First-principles data

La$_{2}$LuSn (space group P4/mmm) by r2SCAN => net moment 0.00 μB per atom
Sn$_{4}$As$_{3}$ (space group R$\bar{3}$m) by PBE => net moment 0.00 μB per atom
MnBO$_{3}$ (space group P2$_{1}$/c) by r2SCAN+U => net moment 0.80 μB per atom
Tl$_{3}$SbO$_{3}$ (space group P31m) by rev-vdW-DF2 => net moment 0.00 μB per atom
BaGe4 (space group I4/mmm) by r2SCAN => net moment 0.00 μB per atom
Mg$_{2}$HgF$_{6}$ (space group P$\bar{3}$1m) by r2SCAN => net moment 0.00 μB per atom
Na2TiMoO6 (space group No. 146) by r2SCAN => net moment 0.00 μB per atom
ScP$_{5}$ (space group P2$_{1}$/m) by r2SCAN => net moment 0.00 μB per atom
RbTlPbO$_{2}$ (space group C2/m) by r2SCAN+rVV10 => net moment 0.00 μB per atom
Sr2Cu2O5 (space group Cmcm) by r2SCAN => net moment 0.00 μB per atom
Ca$_{2}$AlSbN$_{4}$ (space group I$\bar{4}$) by r2SCAN+rVV10 => net moment 0.00 μB per atom
Y$_{3}$Te$_{4}$ (space group Pm$\bar{3}$m) by r2SCAN+rVV10 => net moment 0.00 μB per atom
colquiriite-type LiCaVF$_{6}$ by r2SCAN (remark: the magnetic order is undecided) => net moment 0.22 μB per atom
NaAgBr2 (space group P4/mmm) by r2SCAN+rVV10 => net moment 0.00 μB per atom
CaZnPH (space group P6$_{3}$mc) by r2SCAN => net moment 0.00 μB per atom
Li$_{7}$B$_{2}$ (space group P$\bar{6}$m2) by r2SCAN => net moment 0.00 μB per atom